Computed values

Crystal & Space group & Theory & Remark & Result \\
\hline
Si2O(PO4)2 & I4/m & DFT-r2SCAN & - & magnetic moment 0.00 μB per formula unit \\
CuCrSe2 & R3m, No. 160 & DFT-r2SCAN & - & net magnetic moment 0.00 μB/formula unit \\
Sr7Au5 & C2/m, No. 12 & DFT-r2SCAN & - & net moment 0.00 μB per formula unit \\
RbAlGeSiO6 & I41/a, No. 88 & DFT-r2SCAN & - & magnetic moment 0.00 μB per formula unit \\
La5DyAl2 & Pmmn, No. 59 & DFT-r2SCAN & 4f moments left out; the magnetic order is undecided & net magnetic moment 0.53 μB per formula unit \\
TaMn2S6 & C2/m, No. 12 & r²SCAN+rVV10 & doubtful: the k-mesh, or the interpolation on it, may be too coarse; other calculations of this phase find no net moment & net moment 5.83 μB per formula unit \\
TiSBr & P3m1, No. 156 & r²SCAN+rVV10 & the magnetic order is undecided & magnetic moment per formula unit 1.00 μB \\
Tl3W2Cl9 & P63/mmc & r²SCAN+U+rVV10 & - & magnetic moment 0.00 μB/formula unit \\